Calculated properties

Ba1 Mg1 Te2 (P4/mmm, no. 123); GGA-PBEsol; conventional cell volume (Z = 1) 141.9 Å³; volume per atom 35.47 Å³
Al1 As1 Ga1 Sb1 (P3m1, no. 156); r²SCAN; conventional cell volume 310.7 Å³; number of atoms in the cell 12